Computed values

The (110) surface plane of filled skutterudite UFe4P12 (top layer half a layer of Fe2P2, then 2 P) was studied in DFT (r2SCAN), where its Δz of surface Fe (positive away from the slab center) equals -0.90 Å and its Δz of surface P (positive away from the slab center) equals -0.21 Å.
Ca2AuSn in Fm-3m was studied in DFT (r2SCAN), where its mean Bader effective charge QB of Ca equals 1.37 e, its mean Bader effective charge QB of Au equals -1.32 e and its mean Bader effective charge QB of Sn equals -1.42 e.
rhombohedral Rh4P4Se3S in No. 146 was studied in hybrid DFT (HSE06), where its ΔHf equals -0.88 eV atom⁻¹.
The (101) surface plane of tetragonal BeGeP2 in No. 122 (top layer half a layer of P, then Be, from the bulk band edges) was studied in hybrid DFT (HSE06), where its VBM depth below vacuum equals 5.29 eV.
CuP10 in P-1 was studied in HSE06 + spin-orbit coupling, where its S (undoped, 900 K) equals -280 μV K⁻¹.
cubic LaPd3(111) on 4H SiC(10-10) was studied in r2SCAN+rVV10 with HSE06 band edges (remark: this method failed a lab check: a barrier's change between two metals on one substrate), where its n-type Schottky barrier height equals 1.94 eV and its p-type Schottky barrier height equals 1.20 eV.
triclinic C6H14Cl5MoN2O2 in No. 2 was studied in r2SCAN+rVV10, where its net magnetic moment μ equals 0.00 μB per atom.
Within DFT (r2SCAN), cubic LaCuAgIn in No. 216 is found to have a V/N of 21.8 Å3/atom.
orthorhombic KIO2F2 (potassium difluoroiodate) in No. 29 was studied in diffusion Monte Carlo on cohesion (with LDA's fixed nodes), where its DMC cohesive energy equals 3.02 eV atom⁻¹.
Holes in SrRh2(SeO3)4 in P2/m was studied in r2SCAN + spin-orbit coupling, where its S (900 K, doping 1e+18 cm⁻³) equals 772 μV K⁻¹, its S (900 K, doping 1e+19 cm⁻³) equals 574 μV K⁻¹, its S (900 K, doping 1e+20 cm⁻³) equals 376 μV K⁻¹ and its S (900 K, doping 1e+21 cm⁻³) equals 175 μV K⁻¹.
Within DFT (r2SCAN), orthorhombic PdPtB in No. 31 (remark: metallic, and in good metals electrons carry most of the heat) is found to have a bulk modulus divided by modulus of rigidity of 4.48, a longitudinal elastic wave velocity (vl) of 4.50 km s⁻¹, a shear sound velocity of 1.87 km s⁻¹, a mean sound speed of 2.11 km s⁻¹, a Debye temp. of 268 K and an amorphous limit of the lattice thermal conductivity of 0.83 W m⁻¹ K⁻¹.
A substitutional Zn impurity at the Si site in monoclinic Sc3SiTe2 in No. 12 (1 in 6) was studied in hybrid DFT (HSE06), where its energy of substitution equals 1.85 eV.
Ba2Ag5Zn5 in Pmmm was studied in DFT (r2SCAN), where its interband contribution to ε2 at 3 eV equals 4.7 and its interband contribution to ε2 at 5 eV equals 4.7.
Within r2SCAN+U, tetragonal KEu4F10 in No. 87 is found to have a mean local plus induced spin moment per Eu atom of 6.74 Bohr magnetons.
Within DFT (r2SCAN), tetragonal Li2B4O7 (lithium tetraborate) in No. 110 (at 600 K) is found to have a κL of 2.2 W m⁻¹ K⁻¹, a lattice thermal conductivity without isotope scattering of 2.2 W m⁻¹ K⁻¹, a lattice thermal conductivity of a polycrystal with 100 nm grains of 2.0 W m⁻¹ K⁻¹, a lattice thermal diffusivity αL of 0.59 mm²/s, a CV of 3.68 MJ/(m³ K) and a specific-heat-weighted anharmonic phonon linewidth in percent of frequency of 7.5.
monoclinic CaCu3Sn2 in No. 12 was studied in DFT (r2SCAN), where its copper 3d occupation number per atom equals 9.8, its copper 3d band centre (filled states only, Fermi level at zero) equals -3.22 eV, its tin 5s occupation number per atom equals 1.6, its tin 5s band centre (filled states only, Fermi level at zero) equals -7.60 eV, its tin 5p occupation number per atom equals 3.5 and its tin 5p band centre (filled states only, Fermi level at zero) equals -2.79 eV.
Within DFT (PBEsol), rhombohedral NaSr2TlCl6 in No. 146 is found to have a frequency of the lowest Γ-point optical mode (negative values denote imaginary frequencies) of 44.01 cm-1, an average high-frequency dielectric constant of 2.896, a long-wavelength refractive index n∞ averaged over polarisation directions of 1.702 and an optical anisotropy Δn (ne − no) of -0.022.
Within r2SCAN + spin-orbit coupling, electrons in zinc-blende MgSe in F-43m is found to have a peak thermoelectric power factor per relaxation time at room temperature for a thermopower magnitude of 100 μV/K or more of 1.9 ×10¹⁰ W/(m K² s), a peak thermoelectric power factor per relaxation time at 600 K for a thermopower magnitude of 100 μV/K or more of 5.3 ×10¹⁰ W/(m K² s) and a peak thermoelectric power factor per relaxation time at 900 K for a thermopower magnitude of 100 μV/K or more of 19 ×10¹⁰ W/(m K² s).
Ta3AuC2 in P63/mmc was studied in DFT (PBEsol), where its ΔHf equals -0.54 eV atom⁻¹.
The In 3d5/2 core level of InGaO3 in R-3 was studied in hybrid DFT (HSE06), where its core-level binding energy referenced to the VBM equals 439.22 eV.
Within DFT (r2SCAN), orthorhombic Sn4CSi3 in No. 38 (-0.5% biaxial strain in the (001) plane) is found to have a maximum first-shell bond length around carbon of 2.378 Å and a strain perpendicular to the (001) plane of 0.449 %.
Within r2SCAN+rVV10, tetragonal La5ZnSe4 in No. 87 is found to have a DOS(EF) of 0.49 per eV per atom.
Ca2IrInN in P4/mmm was studied in DFT (r2SCAN), where its plasma frequency equals 5.45 eV, its RMS Fermi velocity equals 6.69 ×10⁵ m/s, its bulk resistivity × electron mean free path equals 11.9 ×10⁻¹⁶ Ω m², its ωp,min equals 5.28 eV, its maximum Drude plasma frequency equals 5.78 eV and its ρ × λ (best axis) equals 9.25 ×10⁻¹⁶ Ω m².
Within r2SCAN+U, triclinic NiV2Te2O10 in No. 2 (at 300 K) is found to have a frequency at which the normalised accumulated lattice thermal conductivity for 100 nm crystallites reaches 50% of 76 cm-1 and a frequency at which the normalised accumulated lattice thermal conductivity for 100 nm crystallites reaches 90% of 305 cm-1.